crystal & symmetry & theory & result \\
\hline
C2Cl4N3As & Cmcm & DFT (LDA) & unit cell volume (40 atoms) 731.7 Å³ \\
rhombohedral ZnSnBrF$_3$ & R3m & optB86b-vdW & conventional cell volume (hexagonal axes, 18 atoms) 443.7 Å³ \\
KMgFeF₆ & Ima2 & r²SCAN+U & conventional cell volume (36 atoms) 555.5 Å³ \\
tetragonal ZrWAg & P4/nmm & DFT (r2SCAN) & conventional cell volume 109.9 Å³; number of atoms in the cell 6 \\
tetragonal NbAs$_2$ & I4/mmm & vdW-DF-C09 & cell volume (6 atoms) 101.2 Å³ \\
PbSe2 & Pbcn & DFT (r2SCAN) & cell volume 376.5 Å³; number of atoms in the cell 12 \\
orthorhombic YAlO$_3$ & Pbcm & r²SCANh & unit cell volume (Z = 8) 402.4 Å³ \\
monoclinic Rb$_2$K$_2$Zn$_2$SiGe & Cm & DFT (r2SCAN) & unit-cell volume 522.5 Å³; number of atoms in the cell 16 \\
tetragonal SrRh$_4$As$_3$ & P4/mmm & DFT (r2SCAN) & unit cell volume 145.1 Å³; number of atoms in the cell 8 \\
monoclinic La$_4$PtPS$_2$ & P2/m & PET-OMat-S (machine-learned potential) & cell volume V 214.0 Å³; number of atoms in the cell 8 \\
cubic TiAgZn$_2$ & Fm-3m & DFT-PBEsol & unit cell volume 237.8 Å³; number of formula units Z 4; volume per atom 14.86 Å³ \\
orthorhombic TlAsCl$_4$ & Cmmm & DFT-PBEsol & volume of the conventional unit cell (Z = 2) 354.6 Å³ \\
tetragonal In$_2$GaAl$_2$As$_5$ & I-4m2 & DFT (r2SCAN) & cell volume V 499.3 Å³; number of formula units Z 2 \\
trigonal AuCuSn$_2$ & P-3m1 & DFT-PBE & unit cell volume (4 atoms) 86.92 Å³; volume per atom 21.73 Å³ \\
monoclinic ZrAsF & C2 & r²SCAN+rVV10 & unit cell volume (48 atoms) 837.6 Å³ \\
Ga3N2P & Imm2 & PET-OMat-S (machine-learned potential) & unit cell volume 172.3 Å³; number of formula units Z 2; volume per atom 14.36 Å³ \\
monoclinic Tm$_4$GaTe$_3$ & P2/c & DFT-PBEsol & unit-cell volume (Z = 2) 422.9 Å³ \\
orthorhombic Au$_2$Ag$_6$Sb & Immm & PET-OMAD-S (machine-learned potential) & volume of the unit cell (18 atoms) 316.9 Å³ \\
tetragonal PbTiO3 & P4mm & DFT-PBEsol & unit cell volume 62.93 Å³; number of atoms in the cell 5; volume per atom 12.59 Å³ \\
monoclinic Sr$_2$B$_6$O$_{11}$ & P2/c & r²SCAN+rVV10 & volume of the conventional unit cell 520.2 Å³; number of atoms in the cell 38 \\
HfNbTi2C4 & Pmm2 & PET-OMAD-S (machine-learned potential) & volume of the conventional unit cell 86.30 Å³; number of formula units Z 1 \\
monoclinic SnP$_2$O$_6$ & C2 & r²SCAN+rVV10 & volume of the conventional unit cell (Z = 2) 245.7 Å³; volume per atom 13.65 Å³ \\
monoclinic Bi$_2$O$_2$(AsO$_4$) & P2$_1$/c & DFT (r2SCAN) & unit-cell volume (Z = 4) 505.4 Å³ \\
monoclinic InB$_2$AlP$_4$ & Pm & hybrid DFT (HSE06) & conventional cell volume 135.8 Å³; number of atoms in the cell 8 \\
tetragonal BiVO$_4$ & P-4 & DFT (r2SCAN) & cell volume V 234.4 Å³; number of atoms in the cell 18; volume per atom 13.02 Å³ \\
Al₄TeSeS₂Br₄ & P1 & r²SCAN+D3(BJ) & unit cell volume 343.8 Å³; number of formula units Z 1; volume per atom 28.65 Å³ \\
trigonal MgZnO$_2$ & P3m1 & MACE-MPA-0+D3(BJ) (machine-learned potential) & unit-cell volume (4 atoms) 47.92 Å³ \\
monoclinic Cd$_5$HgSTe$_5$ & Cm & Stillinger-Weber (force field) & unit cell volume 774.4 Å³; number of atoms in the cell 24; volume per atom 32.27 Å³ \\
rhombohedral NaBiO$_3$ & R-3c & DFT (r2SCAN) & unit cell volume (hexagonal axes, 60 atoms) 877.2 Å³; volume per atom 14.62 Å³ \\
Mn2IrCo2PtAl2 & P-4m2 & AM05 & cell volume V 100.9 Å³; number of formula units Z 1 \\
monoclinic Pb$_2$SnF$_8$ & C2/m & DFT (r2SCAN) & unit cell volume (22 atoms) 366.7 Å³ \\
monoclinic NaAgAl$_2$O$_4$ & P2$_1$ & r²SCAN+rVV10 & volume of the conventional unit cell 198.2 Å³; number of formula units Z 2 \\